1. Ba<sub>3</sub>ScAs<sub>3</sub> in P2<sub>1</sub>/c: r2SCAN+rVV10 mean Bader basin volume (Ba) 30.7 Å³, mean Bader basin volume (Sc) 12.5 Å³, mean Bader basin volume (As) 46.2 Å³
2. RhIr5 in Cmmm: r2SCAN meta-GGA mean Bader basin volume (Rh) 12.8 Å³, mean Bader basin volume (Ir) 14.4 Å³
3. K2Co(NO2)2Cl2 in P-1: r2SCAN+U mean Bader basin volume (K) 20.5 Å³, mean Bader basin volume (Co) 9.9 Å³, mean Bader basin volume (N) 8.8 Å³, mean Bader basin volume (Cl) 32.5 Å³, mean Bader basin volume (O) 15.3 Å³
4. Sr<sub>5</sub>Al<sub>5</sub>Si in P-6m2: r2SCAN meta-GGA mean Bader basin volume (Sr) 22.2 Å³, mean Bader basin volume (Al) 28.2 Å³, mean Bader basin volume (Si) 55.3 Å³
5. C<sub>15</sub>H<sub>13</sub>BrO<sub>3</sub>S in P2<sub>1</sub>: r2SCAN+rVV10 mean Bader basin volume (C) 9.9 Å³, mean Bader basin volume (H) 6.3 Å³, mean Bader basin volume (O) 15.4 Å³, mean Bader basin volume (S) 24.2 Å³, mean Bader basin volume (Br) 35.8 Å³
6. C<sub>4</sub>H<sub>11</sub>BBrF<sub>4</sub>N in P2<sub>1</sub>/m: r2SCAN+rVV10 mean Bader basin volume (C) 8.9 Å³, mean Bader basin volume (H) 5.4 Å³, mean Bader basin volume (B) 1.0 Å³, mean Bader basin volume (N) 7.3 Å³, mean Bader basin volume (Br) 32.4 Å³, mean Bader basin volume (F) 15.3 Å³
7. Sn<sub>4</sub>AsTeSe<sub>2</sub> in P2/m: r2SCAN+rVV10 mean Bader basin volume (Sn) 23.5 Å³, mean Bader basin volume (As) 28.4 Å³, mean Bader basin volume (Te) 34.1 Å³, mean Bader basin volume (Se) 29.5 Å³
8. AgMnCl<sub>4</sub> in C2/c: r2SCAN+U+rVV10 mean Bader basin volume (Ag) 19.3 Å³, mean Bader basin volume (Mn) 9.9 Å³, mean Bader basin volume (Cl) 26.9 Å³
9. WHCl6 in P-1: r2SCAN+U+rVV10 mean Bader basin volume (W) 11.7 Å³, mean Bader basin volume (H) 2.5 Å³, mean Bader basin volume (Cl) 28.0 Å³
10. CrMo<sub>2</sub>S<sub>4</sub> in C2/c: r2SCAN meta-GGA mean Bader basin volume (Cr) 10.5 Å³, mean Bader basin volume (Mo) 12.8 Å³, mean Bader basin volume (S) 20.1 Å³
11. Fe<sub>3</sub>Ir in P6<sub>3</sub>/mmc: r2SCAN meta-GGA mean Bader basin volume (Fe) 10.6 Å³, mean Bader basin volume (Ir) 18.4 Å³
12. Sr<sub>2</sub>AuIn<sub>2</sub> in C2/m: r2SCAN meta-GGA mean Bader basin volume (Sr) 22.0 Å³, mean Bader basin volume (Au) 34.0 Å³, mean Bader basin volume (In) 36.7 Å³